DFT-HSE06 predicts that a neutral P vacancy defect in ordered MoAs0.5P0.5 in P-6m2, hexagonal (36-atom supercell, referenced to the pure elements) (remark: doubtful: it includes the strain energy of another functional's geometry) has a formation energy of 4.19 eV.